Simulation summary

formula, space group, theory, result
ordered CoSb₀.₂₅As₀.₇₅, Pm, r2SCAN, elastic stiffness C46 -0.6 GPa
TiTe₅, Cmcm, r2SCAN+rVV10, elastic stiffness C44 1.4 GPa; elastic stiffness C55 37.6 GPa; elastic stiffness C66 6.5 GPa
Sc2AgSi3, Fmmm, r2SCAN, elastic stiffness C11 120 GPa; elastic stiffness C12 53.6 GPa; elastic stiffness C13 52.6 GPa; elastic stiffness C22 227 GPa; elastic stiffness C23 105 GPa; elastic stiffness C33 231 GPa
ordered Hf₀.₂₅Zr₀.₇₅O₂, P-1, r2SCAN, elastic stiffness C45 10.1 GPa; elastic stiffness C46 -0.6 GPa; elastic stiffness C56 0.7 GPa
Ti2InC, P63/mmc, r2SCAN, elastic stiffness C11 305 GPa; elastic stiffness C12 70.7 GPa; elastic stiffness C13 57.4 GPa; elastic stiffness C33 266 GPa; elastic stiffness C44 93.2 GPa
Sr₂GeS₄, P2₁/m, r2SCAN+rVV10, elastic stiffness C11 75.6 GPa; elastic stiffness C12 20.9 GPa; elastic stiffness C13 30.3 GPa; elastic stiffness C22 67.9 GPa; elastic stiffness C23 18.6 GPa; elastic stiffness C33 79.9 GPa
La₆As₃TeSe₂, C2/m, r2SCAN+rVV10, elastic stiffness C44 73.1 GPa; elastic stiffness C55 32.6 GPa; elastic stiffness C66 27.6 GPa; elastic stiffness C15 21.8 GPa; elastic stiffness C25 -11.2 GPa; elastic stiffness C35 -8.7 GPa
PrCoGe₃, I4mm, r2SCAN, elastic stiffness C11 189 GPa; elastic stiffness C12 66.0 GPa; elastic stiffness C13 62.8 GPa; elastic stiffness C33 184 GPa; elastic stiffness C44 51.8 GPa; elastic stiffness C66 61.8 GPa
Ca₂NiZn, P2₁/m, r2SCAN, elastic stiffness C44 19.9 GPa; elastic stiffness C55 19.2 GPa; elastic stiffness C66 21.2 GPa; elastic stiffness C15 7.7 GPa; elastic stiffness C25 1.0 GPa; elastic stiffness C35 -5.8 GPa
Ca₂MgBi₂, Cmc2₁, r2SCAN+rVV10 and r2SCAN, elastic stiffness C44 17.2 GPa; elastic stiffness C55 30.0 GPa; elastic stiffness C66 34.1 GPa
orthorhombic CaCl2, Pnnm, r2SCAN+rVV10, elastic stiffness C44 13.5 GPa; elastic stiffness C55 10.1 GPa; elastic stiffness C66 33.5 GPa
MgCu2Si, Cmcm, r2SCAN, elastic stiffness C11 163 GPa; elastic stiffness C12 75.8 GPa; elastic stiffness C13 41.5 GPa; elastic stiffness C22 149 GPa; elastic stiffness C23 48.2 GPa; elastic stiffness C33 177 GPa
La₄S₇, I-42m, r2SCAN, elastic stiffness C11 127 GPa; elastic stiffness C12 60.2 GPa; elastic stiffness C13 48.2 GPa; elastic stiffness C33 138 GPa; elastic stiffness C44 37.4 GPa; elastic stiffness C66 46.4 GPa
Pd₄Cu₃Al₂, P-3m1, r2SCAN, elastic stiffness C11 283 GPa; elastic stiffness C12 138 GPa; elastic stiffness C13 102 GPa; elastic stiffness C33 299 GPa; elastic stiffness C44 54.6 GPa; elastic stiffness C14 -35.0 GPa
Rb₃FeO₃, C2/m, r2SCAN+U, elastic stiffness C46 6.5 GPa
ordered RbBr₀.₂Cl₀.₈, C2/m, r2SCAN+rVV10, elastic stiffness C44 7.2 GPa; elastic stiffness C55 11.4 GPa; elastic stiffness C66 17.4 GPa; elastic stiffness C15 -2.9 GPa; elastic stiffness C25 -6.2 GPa; elastic stiffness C35 9.0 GPa